DFT results

Ga4BSb5 (Imm2, No. 44)
functional: GGA-PBEsol
volume of the conventional unit cell (Z = 2): 521.4 Å³

CaBa3O4 (Cmmm, No. 65)
functional: r2SCAN meta-GGA
volume of the conventional unit cell: 310.8 Å³
number of atoms in the cell: 16

PtB (Cmcm, No. 63)
functional: DFT-LDA
volume of the conventional unit cell: 84.08 Å³
number of formula units Z: 4

alpha-quartz SiO2
functional: SevenNet-0 (machine-learned potential)
volume of the conventional unit cell (9 atoms): 120.3 Å³
volume per atom: 13.37 Å³

bcc In
functional: DFT-LDA
volume of the conventional unit cell (2 atoms): 49.81 Å³

α-W
functional: r2SCAN meta-GGA
volume of the conventional unit cell: 31.94 Å³
number of atoms in the cell: 2
volume per atom: 15.97 Å³

La2SiP (Cmcm)
functional: r2SCAN+rVV10
volume of the conventional unit cell: 433.4 Å³
number of formula units Z: 4

C40 TaGe2
functional: GGA-PBEsol
volume of the conventional unit cell (Z = 3): 142.3 Å³